At the r2SCAN+rVV10 level, LiGeF3 [No. 148] shows a formation energy per atom of -2.6 eV/atom.

At the r2SCAN level, CuGa2Si2N5 [No. 9] shows a formation energy per atom of -0.8 eV/atom.

At the r2SCAN level, a random solid solution of Fe2.5V2.5SiB2 [No. 140] shows a formation energy per atom of -0.5 eV/atom.

At the vdW-DF3-opt2 level, SrY2Se2S2 [No. 10] (1 + 1 superlattice) (remark: doubtful: it includes the strain energy of another functional's geometry) shows a formation energy per atom of -2.1 eV/atom.

According to PET-OMAD-S+D3(BJ) (machine-learned potential), InGaTe5 [No. 36] has a formation energy per atom of -0.2 eV/atom.

According to r2SCAN+rVV10, SrBi2O4 [R-3m] has a formation energy per atom of -1.8 eV/atom.

According to r2SCAN+rVV10, SrCoB [No. 129] has a formation energy per atom of -0.2 eV/atom.

At the r2SCAN+U level, Na4Cu3GaO8 [No. 10] shows a formation energy per atom of -1.3 eV/atom.